## Ag(111) on ScPO4(100) (zircon structure)
r2SCAN+rVV10 results
remark: this method failed a lab check: a work of adhesion's change between two substrates
work of separation: 0.520 J/m²
work of adhesion (at most twice the metal's surface energy): 0.523 J/m²
contact angle: 125 degrees

## I41/amd Zr9S2(101) on Pbcn W2C(010)
r2SCAN+rVV10 results
work of separation: 5.07 J/m²
shortest distance across: 2.20 Å
contact potential: -1.18 eV

## I41/amd TiO2(101) on Cmcm Ta3N5(001)
r2SCAN+rVV10 results
work of separation: 2.16 J/m²
shortest distance across: 1.91 Å
interface dipole: 1.63 eV

## Pm-3m LiTl(110) on Fm-3m CeO2(111)
r2SCAN+rVV10 results
remark: this method failed a lab check: work of separation
work of separation: 1.14 J/m²